Simulation summary

With r²SCAN, we obtain for Na5Hf2F13 (C2/m, #12) a unit cell volume of 520.4 Å³ and a number of atoms in the cell of 40.

Calculations on rock-salt tin(II) selenide with LDA yield a unit-cell volume of 205.0 Å³ and a number of atoms in the cell of 8.

With r²SCAN, we obtain for Zr3Cu4Si4 (Immm, #71) a cell volume of 326.9 Å³, a number of atoms in the cell of 22 and a volume per atom of 14.86 Å³.

Calculations on Zr4Nb4SiGe3 (I4mm, #107) with PBEsol yield a volume of the conventional unit cell of 434.5 Å³ and a number of formula units Z of 2.

With PET-OMAD-S+D3(BJ) (machine-learned potential), we obtain for BeMg3TeS3 (Amm2) a unit-cell volume (Z = 2) of 348.9 Å³ and a volume per atom of 21.81 Å³.

With optB88-vdW, we obtain for CdHfO3 (R3c) a volume of the conventional unit cell (hexagonal axes) of 387.7 Å³ and a number of formula units Z of 6.

Calculations on Li2AuCl (Fm-3m, #225) with HSE06 yield a unit cell volume (Z = 4) of 295.7 Å³ and a volume per atom of 18.48 Å³.

Calculations on Cu2Sn2AsBiSb2 (C2, #5) with r²SCAN yield a volume of the unit cell of 449.5 Å³, a number of formula units Z of 2 and a volume per atom of 28.09 Å³.

Calculations on half-Heusler DyPtSb with MS0 yield a unit-cell volume of 279.7 Å³ and a number of atoms in the cell of 12.

Calculations on RbK4CuAs2 (R-3m, #166) with PBEsol yield a conventional cell volume (hexagonal axes, Z = 3) of 737.8 Å³ and a volume per atom of 30.74 Å³.

With OFR2, we obtain for 1T-PdSe2 (P-3m1) a unit cell volume of 58.98 Å³, a number of formula units Z of 1 and a volume per atom of 19.66 Å³.

With AM05, we obtain for Y2SiMoO8 (I-4, #82) a volume of the conventional unit cell of 276.0 Å³, a number of atoms in the cell of 24 and a volume per atom of 11.50 Å³.

With PBE, we obtain for Pa2Ti (R-3m, #166) a unit cell volume (hexagonal axes) of 201.4 Å³ and a number of atoms in the cell of 9.

With r²SCAN, we obtain for SrCdSnO4 (P21/c, #14) a unit cell volume of 750.4 Å³, a number of atoms in the cell of 56 and a volume per atom of 13.40 Å³.

With EAM (force field), we obtain for hcp magnesium metal a conventional cell volume of 45.56 Å³ and a number of atoms in the cell of 2.

Calculations on aluminium oxide (Al2O3) (P-3m1, #164) with r2SCAN+rVV10 yield a volume of the conventional unit cell of 47.15 Å³ and a number of atoms in the cell of 5.

Calculations on La4Pt4SbAs3 (Imm2, #44) with PBEsol yield a unit cell volume of 541.5 Å³ and a number of formula units Z of 2.

With HSE06, we obtain for MoRu3Co2 (P-6m2) (remark: doubtful) a cell volume (6 atoms) of 82.14 Å³.

Calculations on C18H22P2O4 (P-1, #2) with rVV10 yield a cell volume of 447.7 Å³ and a number of atoms in the cell of 46.

Calculations on SrPdTe (P-6m2) with vdW-DF3-opt1 yield a unit-cell volume (Z = 1) of 78.70 Å³ and a volume per atom of 26.23 Å³.

Calculations on VPt8 (I4/mmm) with PBE yield a unit-cell volume (18 atoms) of 275.4 Å³.

Calculations on Cs3Hf12N16 (R32, #155) with r2SCAN+rVV10 yield a cell volume V (hexagonal axes, Z = 3) of 1367 Å³.

With PBEsol, we obtain for Hf3InB (Pm-3m, #221) a cell volume V of 94.41 Å³, a number of formula units Z of 1 and a volume per atom of 18.88 Å³.

With r²SCAN, we obtain for Th2Zn17 (R-3m, #166) a unit cell volume (hexagonal axes, Z = 3) of 909.1 Å³.

With r2SCAN+rVV10, we obtain for La6CNI3 (C2) a volume of the unit cell of 637.8 Å³ and a number of formula units Z of 2.

Calculations on Sc2PbZrO6 (R3, #146) with r²SCAN yield a volume of the conventional unit cell (hexagonal axes) of 394.4 Å³ and a number of formula units Z of 3.

With HSE06+D3, we obtain for C12H9NOS2 (P21/c, #14) a volume of the unit cell (Z = 4) of 1107 Å³.

With SevenNet-0+D3(BJ) (machine-learned potential), we obtain for RbNaTe (F-43m, #216) a unit cell volume (12 atoms) of 496.4 Å³.

Calculations on Si2SeS3 (C2) with r²SCAN yield a unit-cell volume of 280.1 Å³, a number of atoms in the cell of 12 and a volume per atom of 23.34 Å³.

Calculations on Al5P3As2 (R3m, #160) with PBE yield a unit-cell volume (hexagonal axes) of 656.6 Å³ and a number of formula units Z of 3.

With r2SCAN+rVV10, we obtain for Rb2Mo3As3 (P-6m2, #187) a volume of the unit cell of 415.2 Å³, a number of atoms in the cell of 16 and a volume per atom of 25.95 Å³.

With r²SCAN, we obtain for Ba3Sc4O9 (R-3) a volume of the unit cell (hexagonal axes) of 691.1 Å³, a number of atoms in the cell of 48 and a volume per atom of 14.40 Å³.